Computed values

Crystal & Symmetry & System & Functional & Ru IS vs. Ru metal [mm/s] & Electric quadrupole interaction parameter eQV_zz for ruthenium [mm/s] & Principal EFG component Vzz at the Ru site [×10²¹ V/m²] & η of the EFG at Ru \\
\hline
Li4HfRuO6 & C2 & 99Ru Mössbauer spectrum & r²SCAN & -0.30 & 1.61 & 20.8 & 0.16 \\